First-principles data

| Compound | Symmetry | Method | Result |
|---|---|---|---|
| Ni2Zn3In intermetallic | P6/mmm | r2SCAN | resistivity–mean free path product along the worst axis 10.6 ×10⁻¹⁶ Ω m² |
| La6GeBi2Te3 | C2/m | r2SCAN+rVV10 | resistivity–mean free path product along the worst axis 32.1 ×10⁻¹⁶ Ω m² |
| Sc4CoRh3 intermetallic | P4/mmm | r2SCAN | resistivity–mean free path product along the worst axis 24.2 ×10⁻¹⁶ Ω m²; current spin polarisation P 22 % |
| Pd3Au2Ge | Cmmm | r2SCAN | resistivity–mean free path product along the worst axis 15.9 ×10⁻¹⁶ Ω m² |
| Zr4MnPd3 | P4/mmm | r2SCAN | resistivity–mean free path product along the worst axis 38.5 ×10⁻¹⁶ Ω m² |
| HfMo3 intermetallic | Immm | r2SCAN | resistivity–mean free path product along the worst axis 12.4 ×10⁻¹⁶ Ω m² |
| La2AgSb (lanthanum silver antimonide) | P4/mmm | r2SCAN+rVV10 | resistivity–mean free path product along the worst axis 24.0 ×10⁻¹⁶ Ω m²; current spin polarisation P -12 % |
| LaSn3 intermetallic | P63/mmc | r2SCAN | resistivity–mean free path product along the worst axis 20.1 ×10⁻¹⁶ Ω m² |